When a N_Se center in cubic cadmium(II) selenide (F4̄3m) is calculated with r2SCAN+rVV10 with HSE06 band edges (remark: further charges may be stable), the number of unpaired electrons in the 0 charge state is 1 and the number of unpaired electrons in the -1 charge state is 0.00.